DFT results

With r2SCAN, we obtain for Ta2Co (#140) a field gradient Vzz (Ta) of 11.8 ×10²¹ V/m², a field gradient's asymmetry (Ta) of 0.34, a quadrupole coupling size (Ta) of 908 MHz, a highest NQR line (Ta) of 192 MHz, a field gradient Vzz (Co) of 0.84 ×10²¹ V/m² and a field gradient's asymmetry (Co) of 0.00.